DFT-r2SCAN run on orthorhombic ZrHf₃Si₂ (Cmmm) finished: volume of the conventional unit cell = 449.8 Å³, number of formula units Z = 4, volume per atom = 18.74 Å³
DFT-r2SCAN run on orthorhombic Ag₈Se (Cmmm) finished: volume of the conventional unit cell (Z = 2) = 336.8 Å³, volume per atom = 18.71 Å³
SevenNet-l3i5 (machine-learned potential) run on monoclinic CdLi₂GeO₄ (C2/m) finished: conventional cell volume (16 atoms) = 172.5 Å³
DFT-r2SCAN run on orthorhombic Mg₂OS (Pmmn) finished: cell volume V = 110.9 Å³, number of formula units Z = 2, volume per atom = 13.86 Å³
DFT-r2SCAN run on orthorhombic PtCoW₂ (Pmm2) finished: unit cell volume (Z = 1) = 56.85 Å³, volume per atom = 14.21 Å³
DFT-r2SCAN run on orthorhombic AlCa₆Si₂ (Pnma) finished: cell volume V (Z = 4) = 1026 Å³
DFT-PBEsol run on rhombohedral MgGeO₂ (R3̄m) finished: unit cell volume (hexagonal axes, Z = 3) = 134.9 Å³
PET-OMAD-S+D3(BJ) (machine-learned potential) run on orthorhombic seleninyl fluoride (Pca2₁) finished: cell volume = 244.4 Å³, number of atoms in the cell = 16, volume per atom = 15.27 Å³
rVV10 run on monoclinic NbTaS₄ (P2/m) finished: cell volume = 122.4 Å³, number of formula units Z = 1
DFT-PBEsol run on orthorhombic Mn₂WB₄ (Immm) finished: unit cell volume (Z = 2) = 117.2 Å³
PBE+U run on orthorhombic AuCrK₂F₈ (Immm) finished: cell volume V = 409.0 Å³, number of formula units Z = 2
DFT-r2SCAN run on cubic Sc₃BSb (Pm3̄m) finished: cell volume (5 atoms) = 99.15 Å³
DFT-PBE run on RhNiAl2 (P4/mmm) finished: cell volume V = 51.73 Å³, number of formula units Z = 1
DFT-r2SCAN run on cubic AlY₃P₄ (Pm3̄m) finished: unit cell volume (Z = 1) = 174.5 Å³
DFT-PBEsol run on orthorhombic NbTa₅C₂As₂ (Amm2) finished: unit cell volume (20 atoms) = 289.4 Å³
r2SCAN+rVV10 run on C10H6N6O3 (P-1) finished: unit cell volume = 521.0 Å³, number of formula units Z = 2